Calculated properties

[r2SCAN+rVV10] W(100)–ZrSe₃ monolayer interface (remark: the sheet didn't stay whole): unrelaxed work of separation = 4.645 J/m², spacing = 1.895 Å, work function of the contact = 4.194 eV, change of vacuum level on adding the sheet = 1.081 eV